Calculated properties

We ran WC on PbCdSSe (No. 156) and found that its cell volume V (Z = 1) is 112.3 Å³.
When GdPd2Bi (Fm-3m) is calculated with r2SCAN meta-GGA, the volume of the conventional unit cell is 332.3 Å³ and the number of formula units Z is 4.
When famatinite Cu3SbS4 (I-42m) is calculated with DFT (PBEsol), the unit cell volume (Z = 2) is 303.2 Å³.
When ZrNbV2Ge2 (No. 99) is calculated with r2SCAN meta-GGA, the unit cell volume is 96.30 Å³ and the number of formula units Z is 1.
When ScCrAsO6 (No. 102) is calculated with r2SCAN+U, the volume of the unit cell is 182.0 Å³ and the number of atoms in the cell is 18.
When ordered Na2Se0.5S0.5 (No. 123) is calculated with DFT (PBE) (remark: doubtful: the cell isn't fully relaxed), the unit cell volume is 153.8 Å³ and the number of atoms in the cell is 6.
When Rb2BiPaO6 (No. 225) is calculated with r2SCAN+rVV10, the unit cell volume is 627.2 Å³, the number of formula units Z is 4 and the volume per atom is 15.68 Å³.
When Mg3VO4 (No. 221) is calculated with r2SCAN+U, the unit-cell volume is 76.40 Å³ and the number of atoms in the cell is 8.
When SiC2As4 (No. 224) is calculated with r2SCAN+SOC, the volume of the conventional unit cell is 978.9 Å³ and the number of formula units Z is 2.
When PdPtAuZn (I4/mmm) is calculated with DFT (PBEsol), the volume of the conventional unit cell (Z = 4) is 237.3 Å³.
We ran r2SCAN+rVV10 on Bi2CuAlS5 (No. 36) and found that its cell volume V is 3168 Å³ and its number of formula units Z is 16.
We ran r2SCAN+rVV10 on MnGeS3 (C222) and found that its cell volume V (20 atoms) is 439.6 Å³ and its volume per atom is 21.98 Å³.